First-principles data

Crystal & Space group & Theory & Result \\
\hline
titanium cobalt rhodium silicide (TiCoRhSi) & F$\bar{4}$3m & DFT (r2SCAN) & interband threshold energy E$_{ib}$ 0.87 eV; solar absorptivity of the opaque material 51 %; luminous transmittance of a 10 nm thick film 20 %; average interband ε₂ between 800 and 2500 nm 11 \\
yttrium silver fluoride (YAg$_{2}$F$_{6}$) & Immm & DFT (r2SCAN) & interband threshold energy E$_{ib}$ 0.47 eV; solar absorptivity of the opaque material 89 %; luminous transmittance of a 10 nm thick film 98 %; bandwidth of hyperbolic dispersion 0.76 eV; average interband ε₂ between 800 and 2500 nm 0.53 \\